formula; symmetry; theory; result
FeIrO6Tl; P312, trigonal; HSE06 hybrid DFT; "size of the largest magnetic moment inside any iron atomic sphere 3.99 μB; size of the largest magnetic moment inside any iridium atomic sphere 1.14 μB; size of the largest magnetic moment inside any oxygen atomic sphere 0.25 μB"
Mn3O8Ti; P63mc, hexagonal; HSE06 hybrid DFT; size of the largest magnetic moment inside any manganese atomic sphere 2.66 μB